r²SCAN+rVV10 predicts that wurtzite AlSb in No. 186 has an orientationally averaged coefficient of linear thermal expansion α_L at room temperature from fully quasiharmonic r²SCAN calculations of 4.3 10⁻⁶/K and an absolute ratio of negative- to positive-Grüneisen mode contributions to thermal expansion at room temperature, calculated with vdW-corrected r²SCAN of 30 %. As measured, AlSb (sphalerite, F-43m) has a linear thermal expansion coefficient of 4.2 10⁻⁶/K (300 K).